First-principles data

With a learned potential, harmonic, on a structure that the potential relaxed and DFT didn't, we obtain for B1 ZrN a MLIP-predicted lowest ω<sub>opt</sub>(Γ) (< 0 if imaginary) of 530 cm⁻¹, a highest Γ-point phonon frequency without LO-TO splitting (machine-learning potential) of 530 cm⁻¹, a lowest cell-doubling zone-boundary phonon frequency (MLIP, imaginary modes shown as negative) of 173 cm⁻¹, a MLIP minimum phonon frequency ω<sub>min</sub> (negative if imaginary, otherwise 0) of 0 cm⁻¹, a maximum phonon frequency (machine-learning potential) of 536 cm⁻¹ and a first moment of the normalised phonon DOS from a machine-learned potential of 346 cm⁻¹.
Calculations on CrHf<sub>2</sub>Ge<sub>2</sub>TaN<sub>8</sub> in P222<sub>1</sub> with a learned potential, harmonic, on a structure that the potential relaxed and DFT didn't yield a MLIP-predicted lowest ω<sub>opt</sub>(Γ) (< 0 if imaginary) of 39 cm⁻¹, a highest Γ-point phonon frequency without LO-TO splitting (machine-learning potential) of 815 cm⁻¹, a lowest cell-doubling zone-boundary phonon frequency (MLIP, imaginary modes shown as negative) of 30 cm⁻¹, a MLIP minimum phonon frequency ω<sub>min</sub> (negative if imaginary, otherwise 0) of 0 cm⁻¹, a maximum phonon frequency (machine-learning potential) of 815 cm⁻¹ and a first moment of the normalised phonon DOS from a machine-learned potential of 400 cm⁻¹.
Calculations on Sc<sub>2</sub>IrO<sub>5</sub> in C2/c with PET-OMat, harmonic, on a structure that the potential relaxed and DFT didn't yield a MLIP-predicted lowest ω<sub>opt</sub>(Γ) (< 0 if imaginary) of 112 cm⁻¹, a highest Γ-point phonon frequency without LO-TO splitting (machine-learning potential) of 639 cm⁻¹, a lowest cell-doubling zone-boundary phonon frequency (MLIP, imaginary modes shown as negative) of 54 cm⁻¹, a MLIP minimum phonon frequency ω<sub>min</sub> (negative if imaginary, otherwise 0) of 0 cm⁻¹, a maximum phonon frequency (machine-learning potential) of 661 cm⁻¹ and a first moment of the normalised phonon DOS from a machine-learned potential of 349 cm⁻¹.
Calculations on CaSc<sub>2</sub>Ni in Pmc2<sub>1</sub> with PET-OMat, harmonic, on a structure that the potential relaxed and DFT didn't yield a MLIP-predicted lowest ω<sub>opt</sub>(Γ) (< 0 if imaginary) of 6 cm⁻¹, a highest Γ-point phonon frequency without LO-TO splitting (machine-learning potential) of 250 cm⁻¹, a lowest cell-doubling zone-boundary phonon frequency (MLIP, imaginary modes shown as negative) of 2 cm⁻¹, a MLIP minimum phonon frequency ω<sub>min</sub> (negative if imaginary, otherwise 0) of 0 cm⁻¹, a maximum phonon frequency (machine-learning potential) of 259 cm⁻¹ and a first moment of the normalised phonon DOS from a machine-learned potential of 146 cm⁻¹.